Q: What does PBE give for InCoF4 (space group P-43m)?
A: The cell volume is 106.7 Å³, the number of formula units Z is 1 and the volume per atom is 17.78 Å³.

Q: What does r2SCAN give for La2MgPd3Al4 (space group P-4m2)?
A: The cell volume (Z = 1) is 206.1 Å³.

Q: What does r2SCAN give for K2NaCr3H12 (space group C2/c)?
A: The cell volume (72 atoms) is 806.4 Å³.

Task: estimate the PBEsol result for NiAuSn2 (space group P-3m1).
Answer: cell volume 76.87 Å³ and number of formula units Z 1